Within DFT (PBEsol), A15 V₃Pd is found to have a lowest optical-branch frequency at the BZ center (negative for an imaginary mode) of 92.51 cm⁻¹.
LiPd₂Au₉ (P3̄m1) was studied in r2SCAN meta-GGA, where its lowest optical-branch frequency at the BZ center (negative for an imaginary mode) equals 45.65 cm⁻¹.
Ti₄AuC₂Sb (P6̄m2) was studied in PET-OMat-S (machine-learned potential), where its lowest optical-branch frequency at the BZ center (negative for an imaginary mode) equals 65.16 cm⁻¹.
ordered Hg₀.₅Zn₀.₅S₀.₅Se₀.₅ (R3m) (-1.5% biaxial strain parallel to (0001), zero out-of-plane strain) was studied in Stillinger-Weber (force field), where its lowest optical-branch frequency at the BZ center (negative for an imaginary mode) equals 40.17 cm⁻¹.